Calculated properties

According to r²SCAN, ZrNb2Al (P4/mmm) has a density of states N(E) averaged over approximately E_F ± 0.2 eV of 0.962 states/eV per atom, an isotropically averaged Drude plasma energy of 4.610 eV, a bare in-plane plasma frequency ω_p,ab of 4.516 eV, a c-axis unscreened plasma energy of 4.791 eV, an orientation-averaged ρλ product of 9.301 10⁻¹⁶ Ω m² and an in-plane ρλ product of 9.844 10⁻¹⁶ Ω m².